[r2SCAN+rVV10] tetragonal Y2NF3 [I-42d, no. 122]: magnetic moment = 0.00 μB per formula unit
[r²SCAN] hexagonal FeTa4S8 [P63/mmc, no. 194]: net magnetic moment = 3.33 μB/formula unit
[r2SCAN+rVV10] hexagonal SbVS4 [P-6m2, no. 187] (remark: another spin order may be lower): magnetic moment = 1.07 μB/formula unit
[r2SCAN+rVV10] hexagonal Mn2Rh2S5 [P63/mmc, no. 194]: magnetic moment = 0.00 μB per formula unit
[PBE] orthorhombic ScMgPt [Fddd, no. 70]: total spin moment per formula unit = 0.00 μB
[HSE06] orthorhombic BiScSe3 [Pnma, no. 62]: net magnetic moment = 0.00 μB per formula unit
[r²SCAN] tetragonal Tl2MnSnS4 [I-42m, no. 121]: magnetic moment per formula unit = 0.00 μB
[r²SCAN] tetragonal aluminum antimonate [I41md, no. 109]: total magnetic moment per formula unit = 0.00 μB
[r2SCAN+rVV10] orthorhombic AuIn2AsTe2 [C222, no. 21]: total magnetic moment per formula unit = 0.00 μB
[HSE06] orthorhombic CrTaTe4 [Cmmm, no. 65] (remark: another spin order may be lower): total spin moment per formula unit = 3.07 μB
[r2SCAN+U] CrNbMo2O10 [P21/m]: net magnetic moment = 0.00 μB per formula unit
[vdW-DF] monoclinic MnZnCl4 [C2/m, no. 12] (remark: another spin order may be lower): total magnetic moment = 5.00 μB/formula unit
[r2SCAN+rVV10] hexagonal ZnZrTe3 [P63/mmc, no. 194]: magnetic moment per formula unit = 0.00 μB
[HSE03] tetragonal Pu2Pt2In [P4/mbm, no. 127] (remark: not the ground state): magnetic moment = 10.34 μB per formula unit
[LDA+SOC] rhombohedral MnHgSe2 [R-3m, no. 166]: magnetic moment = 2.49 μB/formula unit
[r²SCAN] hexagonal LaFe3Pt2 [P6/mmm, no. 191]: magnetic moment per formula unit = 0.00 μB
[r²SCAN] tetragonal CuHgZnInTe4 [I-4, no. 82]: total spin moment = 0.00 μB per formula unit
[r²SCAN] tetragonal Ti5ZnSb2 [I4/mcm, no. 140]: total magnetic moment per formula unit = 0.00 μB
[r²SCAN] orthorhombic ScPtP [Pnma, no. 62]: magnetic moment = 0.00 μB/formula unit
[OFR2] tetragonal MnAu4In3 [I4/mmm, no. 139] (remark: another spin order may be lower): total spin moment per formula unit = 4.08 μB
[r²SCAN] tetragonal La5Cu3 [P4/mmm, no. 123]: magnetic moment = 0.00 μB/formula unit
[r2SCAN+U+rVV10] RbMnTiO4 [C2/m]: total spin moment = 0.00 μB per formula unit
[HSEsol] U2SbN2 [I4/mmm]: total spin moment = 3.14 μB/formula unit
[HSE06] VInO2 [R-3m] (remark: another spin order may be lower): magnetic moment = 2.00 μB per formula unit
[r2SCAN+rVV10] trigonal copper(I) sulfide [P-3m1, no. 164]: total magnetic moment = 0.00 μB/formula unit
[r²SCAN] Mn2IrSn [F-43m] (remark: not the ground state): total magnetic moment = 8.58 μB/formula unit
[r2SCAN+U] triclinic CrRuF7 [P-1, no. 2]: net magnetic moment = 0.00 μB per formula unit
[r2SCAN+rVV10] triclinic Al7RuWSi15O42(O2)3 [P1, no. 1]: magnetic moment = 5.00 μB/formula unit
[r2SCAN+rVV10] monoclinic HgCd2Te3 [Cc, no. 9]: total magnetic moment per formula unit = 0.00 μB
[r²SCAN] tetragonal CsLiCl2 [P4/nmm, no. 129]: total magnetic moment per formula unit = 0.00 μB
[HISS] tetragonal Mn2Fe2N [P4/mmm, no. 123]: magnetic moment per formula unit = 13.37 μB
[r2SCAN+U+rVV10] cotunnite-type manganese(II) fluoride: net magnetic moment = 0.00 μB per formula unit